orthorhombic nickel rhodium boride (NiRh₂B) (Pnma); r2SCAN + spin-orbit coupling; MCA energy: 0.014 meV per magnetic atom; anisotropy field: 0.78 T; magnetic hardness parameter: 0.92; upper bound on (BH)_max: 43 kJ/m³; spin magnetization μ₀M: 0.47 T
Co2Ni3Pt3 (Immm); r2SCAN + spin-orbit coupling; MCA energy: 0.44 meV per magnetic atom; anisotropy field: 10 T; magnetic hardness parameter: 2.43; upper bound on (BH)_max: 149 kJ/m³; spin magnetization μ₀M: 0.87 T
rhombohedral Ti₃Fe₈Ga intermetallic (R3m); r2SCAN + spin-orbit coupling; MCA energy: -0.012 meV per magnetic atom; spin magnetization μ₀M: 1.08 T